With r2SCAN meta-GGA, we obtain for SrCaZnSi₃ in #69 a wavelength of the reflectance dip of 610 nm and a reflectance at the local minimum of the reflection spectrum of 27 %.